GGA-PBEsol predicts that In$_5$P$_3$As$_2$ (space group R$\bar{3}$m) has a cell volume (hexagonal axes) of 636.5 Å³ and a number of formula units Z of 3.

revPBE+D3 predicts that B20 MnSi (space group P213) has a cell volume (8 atoms) of 88.08 Å³.

PET-OMAD-S+D3(BJ) (machine-learned potential) gives trigonal Te (remark: doubtful: this method may have relaxed the cell to another structure than the given one) a cell volume (3 atoms) of 89.11 Å³ and a volume per atom of 29.70 Å³.

r2SCAN+U gives Mo$_2$Si$_2$O$_7$ (space group Fdd2) a cell volume (88 atoms) of 1032 Å³ and a volume per atom of 11.73 Å³.

EAM (force field) gives CoCuAl2 (space group Cmme) (remark: doubtful: it relaxed to a cell whose proportions differ from the given one's by over 8%) a cell volume (16 atoms) of 226.9 Å³.

GGA-PBE gives In3PAs2 (space group P3m1) a cell volume (Z = 1) of 170.1 Å³.

r2SCAN+rVV10 predicts that LiNiN (space group P$\bar{6}$m2) has a cell volume of 37.20 Å³, a number of formula units Z of 1 and a volume per atom of 12.40 Å³.

r2SCAN+rVV10 predicts that Al$_5$Sb$_4$P (space group P$\bar{4}$m2) has a cell volume (80 atoms) of 2177 Å³.

GGA-PBEsol gives Zr$_3$C$_2$ (space group R$\bar{3}$m) a cell volume (hexagonal axes, Z = 3) of 228.9 Å³.

HSE06 hybrid DFT gives B$_7$As$_2$Sb$_5$ (space group R3m) a cell volume (hexagonal axes) of 699.2 Å³ and a number of formula units Z of 3.

HSE06 hybrid DFT predicts that Ag$_2$CdGeS$_2$Se$_2$ (space group Fmm2) has a cell volume of 797.0 Å³ and a number of atoms in the cell of 32.

MACE-MPA-0 (machine-learned potential) predicts that CaPdNiP$_2$ (space group I$\bar{4}$m2) has a cell volume (Z = 2) of 156.9 Å³.

PET-OMat-S (machine-learned potential) predicts that LiNaClBr (space group R3m) has a cell volume (hexagonal axes) of 264.5 Å³ and a number of atoms in the cell of 12.

HISS gives SrMgZnGa2 (space group I-4m2) a cell volume of 222.8 Å³ and a number of atoms in the cell of 10.

MACE-MPA-0+D3(BJ) (machine-learned potential) gives C10H8BrN3O2 (space group P21/m) a cell volume of 556.4 Å³ and a number of atoms in the cell of 48.

PBE+U predicts that Ni$_3$MnGeO$_7$ (space group P6$_3$) has a cell volume (Z = 2) of 257.0 Å³.

HSE06 hybrid DFT predicts that CdFe$_2$O$_4$ (space group Imma) has a cell volume of 326.0 Å³ and a number of atoms in the cell of 28.

r2SCAN meta-GGA predicts that LiScMn3Si8B48 (space group Pm) has a cell volume of 562.4 Å³ and a number of atoms in the cell of 61.

SevenNet-l3i5 (machine-learned potential) gives Ba$_4$Co$_2$P$_3$Cl$_3$ (space group C2/m) a cell volume (Z = 2) of 688.7 Å³ and a volume per atom of 28.70 Å³.

GGA-PBE gives Y$_2$Sc$_4$InN$_7$ (space group R3m) a cell volume (hexagonal axes) of 531.3 Å³, a number of formula units Z of 3 and a volume per atom of 12.65 Å³.

r2SCAN+rVV10 predicts that KSi (space group I4$_1$/acd) has a cell volume of 1880 Å³ and a number of atoms in the cell of 64.

HISS gives LaY3O6 (space group Cm) a cell volume (20 atoms) of 282.8 Å³.

GGA-PBE predicts that LaMn2Ge2 (space group I4/mmm) has a cell volume of 183.1 Å³ and a number of formula units Z of 2.

r2SCAN+rVV10 predicts that HgCl$_2$ (space group Pnma) has a cell volume of 316.4 Å³ and a number of formula units Z of 4.